Br1 Ge2 N1 in Pmn21, 2D form, 1-layer
functional: rVV10
E_vac − E_CBM: 4.53 eV